compound & space group & method & result \\
\hline
γ-Ca$_2$SiO$_4$ & - & PET-OMat-S (machine-learned potential) & volume of the conventional unit cell (28 atoms) 395.6 Å³; volume per atom 14.13 Å³ \\
Hg4S2SeTe & I-42m & GGA-PBEsol & unit-cell volume 453.7 Å³; number of formula units Z 2 \\
LiFeRh$_4$Al$_6$ & No. 164 & r2SCAN meta-GGA & volume of the conventional unit cell 157.9 Å³; number of formula units Z 1 \\
PrCuSe$_2$ & No. 14 & r2SCAN meta-GGA & unit-cell volume (16 atoms) 366.1 Å³ \\
ReFeAl4 & Cmmm & r2SCAN meta-GGA & unit-cell volume 164.6 Å³; number of atoms in the cell 12; volume per atom 13.72 Å³ \\
cubic ZrC & - & DFT-LDA & volume of the unit cell 99.33 Å³; number of atoms in the cell 8 \\
Er3Pd8Sb4 & Fm-3m & r2SCAN meta-GGA & unit cell volume (Z = 8) 2264 Å³ \\
CaIn$_2$P$_2$ & No. 194 & RPBE & unit-cell volume (10 atoms) 263.2 Å³ \\
Cd$_4$S$_3$Se & No. 156 & Stillinger-Weber (force field) & unit-cell volume (8 atoms) 204.2 Å³; volume per atom 25.52 Å³ \\
Li$_8$S$_3$O & No. 221 & DFT-LDA & unit-cell volume (Z = 1) 154.8 Å³; volume per atom 12.90 Å³ \\
Al$_4$AsSb$_3$ & No. 25 & optB88-vdW & unit cell volume 226.6 Å³; number of formula units Z 1; volume per atom 28.33 Å³ \\
SnSi4C5 & P3m1 & SCAN & unit cell volume 113.9 Å³; number of atoms in the cell 10 \\
Ag$_6$AlPb & No. 25 & DFT-LDA & cell volume V (Z = 1) 137.3 Å³ \\
dhcp Al & - & DFT-LDA & unit cell volume 63.21 Å³; number of atoms in the cell 4 \\
SnSiSSe3 & P21/m & HSE06+D3 & volume of the unit cell (12 atoms) 282.2 Å³ \\
Be$_{12}$Co & No. 139 & PET-OMat-S (machine-learned potential) & unit cell volume (26 atoms) 209.3 Å³ \\
Pa$_2$Sc$_6$C$_7$ & No. 225 & r2SCAN meta-GGA & volume of the conventional unit cell 903.6 Å³; number of formula units Z 4; volume per atom 15.06 Å³ \\
IrNi$_5$Cu$_2$Al$_8$ & No. 65 & GGA-PBEsol & volume of the conventional unit cell (Z = 2) 392.4 Å³ \\
B2 Ba1 Be2 F2 O6 Zn1 & P-3 & r2SCAN meta-GGA & cell volume 140.8 Å³; number of atoms in the cell 14; volume per atom 10.06 Å³ \\
In$_5$As$_4$P & No. 4 & r2SCAN+rVV10 & unit cell volume 551.0 Å³; number of formula units Z 2 \\
La$_2$Zn$_6$Pb$_3$Si & No. 187 & GGA-PBEsol & cell volume V (12 atoms) 263.5 Å³ \\
BaSrHfTiO6 & Cm & PET-MAD-S 1.6 (machine-learned potential) & unit cell volume 264.8 Å³; number of atoms in the cell 20; volume per atom 13.24 Å³ \\
CoPt$_7$ & No. 139 & EAM (force field) & cell volume V 232.0 Å³; number of atoms in the cell 16; volume per atom 14.50 Å³ \\
NiRu & P4/mmm & DFT-LDA & conventional cell volume (2 atoms) 23.33 Å³ \\